ScGaAl2N4 (scandium gallium aluminum nitride) [P2/m] was studied in r²SCAN, where its conventional cell volume equals 74.83 Å³ and its number of formula units Z equals 1.
Within r²SCAN, SrY2Si3O10 [P-1] is found to have a cell volume V of 411.8 Å³ and a number of atoms in the cell of 32.
Au4PbSnP4 (gold lead tin phosphide) [Amm2] was studied in r²SCAN, where its conventional cell volume equals 418.1 Å³ and its number of atoms in the cell equals 20.
Within LDA, Y3PAs2 [I4/mmm] is found to have a volume of the unit cell of 269.8 Å³ and a number of atoms in the cell of 12.
NaAc2FeS6 (sodium actinium iron sulfide) [Fm-3m] was studied in r²SCAN+rVV10, where its volume of the unit cell equals 855.0 Å³ and its number of formula units Z equals 4.
Mg2HgGe (magnesium mercury germanide) [Fm-3m] was studied in SOGGA11-X, where its conventional cell volume equals 328.3 Å³, its number of formula units Z equals 4 and its volume per atom equals 20.52 Å³.
Within r²SCAN, SrInO2(NO2) [P-1] is found to have a unit cell volume (Z = 4) of 385.8 Å³ and a volume per atom of 13.78 Å³.
Within r²SCAN, Li2RaGeTe3Se [Cm] is found to have a unit-cell volume (Z = 2) of 510.2 Å³.